{"formula": "Nd₂USe₅", "sg": "Pnma", "xc": "r2SCAN+rVV10", "G-modulus [GPa]": 35.7, "Young's modulus of elasticity [GPa]": 91.4, "Poisson's ratio ν": 0.28, "density [g cm⁻³]": 7.48, "bulk modulus under hydrostatic loading [GPa]": 68.2, "universal anisotropy index (5G_V/G_R + K_V/K_R − 6)": 0.12}
{"formula": "Na₃TaNb₂O₆", "sg": "P6₃/mmc", "xc": "DFT-r2SCAN", "G-modulus [GPa]": 114, "Young's modulus of elasticity [GPa]": 279}
{"formula": "Ag₂BeSnS₄", "sg": "I-4", "xc": "r2SCAN+rVV10", "G-modulus [GPa]": 18, "Young's modulus of elasticity [GPa]": 50}
{"formula": "GdNi14O16", "sg": "P4/mmm", "xc": "r2SCAN+U", "G-modulus [GPa]": 98, "Young's modulus of elasticity [GPa]": 249}
{"formula": "Hf₄PS₅", "sg": "C2/m", "xc": "DFT-r2SCAN", "G-modulus [GPa]": 52.1, "Young's modulus of elasticity [GPa]": 129, "Poisson's ratio ν": 0.24, "density [g cm⁻³]": 7.35, "bulk modulus under hydrostatic loading [GPa]": 80.1, "universal anisotropy index (5G_V/G_R + K_V/K_R − 6)": 0.76}
{"formula": "C₁₂H₁₆N₄Na", "sg": "C2/c", "xc": "r2SCAN+rVV10", "G-modulus [GPa]": 4.5, "Young's modulus of elasticity [GPa]": 11.8, "Poisson's ratio ν": 0.33, "density [g cm⁻³]": 1.31, "bulk modulus under hydrostatic loading [GPa]": 10.8, "universal anisotropy index (5G_V/G_R + K_V/K_R − 6)": 4.4}
{"formula": "CuGa₅S₈", "sg": "P-42m", "xc": "DFT-r2SCAN", "G-modulus [GPa]": 32.3, "Young's modulus of elasticity [GPa]": 80.5, "Poisson's ratio ν": 0.25, "density [g cm⁻³]": 3.85, "bulk modulus under hydrostatic loading [GPa]": 52.6, "universal anisotropy index (5G_V/G_R + K_V/K_R − 6)": 0.97}
{"formula": "ScPdPt2", "sg": "P4/mmm", "xc": "DFT-r2SCAN", "G-modulus [GPa]": 82.3, "Young's modulus of elasticity [GPa]": 217, "Poisson's ratio ν": 0.32, "density [g cm⁻³]": 14.3, "bulk modulus under hydrostatic loading [GPa]": 197, "universal anisotropy index (5G_V/G_R + K_V/K_R − 6)": 0.47}